Calculated properties

PdCd3 [Pm-3m, #221] by DFT-PBE => unit-cell volume (4 atoms) 77.12 Å³
orthorhombic CuGeO3 [Pmma, #51] by HSEsol => unit-cell volume (Z = 2) 120.3 Å³
CuNiCo2O4 [P2/m, #10] by SevenNet-l3i5 (machine-learned potential) => unit-cell volume (Z = 1) 89.18 Å³
BaPbGe2O6 [P4/mmm, #123] by MACE-MPA-0 (machine-learned potential) => unit-cell volume (10 atoms) 123.1 Å³
Li2ClF [P4/mmm, #123] by r2SCAN+rVV10 => unit-cell volume (4 atoms) 49.90 Å³
Pb5Zr2Ti3O15 [Pmm2, #25] by DFT-HSE06 => unit-cell volume (25 atoms) 346.0 Å³
MgHgO2 [R-3m, #166] by HSEsol => unit-cell volume (hexagonal axes) 156.1 Å³, number of atoms in the cell 12, volume per atom 13.01 Å³
InGa3Al2P6 [P1] by GFN1-xTB (tight binding) => unit-cell volume 270.3 Å³, number of atoms in the cell 12
NaSeO2Cl [P2_1/m, #11] by DFT-r2SCAN => unit-cell volume 169.9 Å³, number of atoms in the cell 10
Na6ZnF12 [R-3, #148] by DFT-r2SCAN => unit-cell volume (hexagonal axes, Z = 3) 747.8 Å³, volume per atom 13.12 Å³
Bi2GeTe4 [R3m, #160] by rev-vdW-DF2 => unit-cell volume (hexagonal axes, Z = 3) 690.5 Å³
Cu by DFT-PBEsol => unit-cell volume (4 atoms) 45.22 Å³
Ga2AlP2Bi [I-4m2] by PET-OMAD-S (machine-learned potential) => unit-cell volume (Z = 2) 282.3 Å³
Ca6SSe5 [C2/m, #12] by DFT (LDA) => unit-cell volume 579.2 Å³, number of formula units Z 2, volume per atom 24.13 Å³
K2BeO2 [I4/mmm] by BEEF-vdW => unit-cell volume 194.6 Å³, number of atoms in the cell 10
Fe3Pt4Al [P4/mmm, #123] by DFT-r2SCAN => unit-cell volume 112.3 Å³, number of formula units Z 1, volume per atom 14.04 Å³
PbGeSi4 [P3m1, #156] by DFT-r2SCAN => unit-cell volume 280.5 Å³, number of atoms in the cell 12
B2 ZnTi [Pm-3m, #221] by DFT (LDA) => unit-cell volume (2 atoms) 28.68 Å³
RbInSe2 [I-42d, #122] by DFT-r2SCAN => unit-cell volume (Z = 4) 548.3 Å³
Mg3ZnO4 [I-42m] by SevenNet-0 (machine-learned potential) => unit-cell volume 197.4 Å³, number of formula units Z 2, volume per atom 12.34 Å³
LiC5O4NH8 [P1, #1] by r2SCAN+D4 => unit-cell volume (Z = 2) 308.6 Å³
CuAu-I-type MnNi by PET-OMat-S (machine-learned potential) => unit-cell volume 24.71 Å³, number of formula units Z 1, volume per atom 12.35 Å³
NaSbTe2 [R-3m] by DFT-PBEsol => unit-cell volume (hexagonal axes, 12 atoms) 370.7 Å³
Zr3Pd2Ni2P4 [Pm, #6] by DFT-r2SCAN => unit-cell volume (Z = 1) 173.8 Å³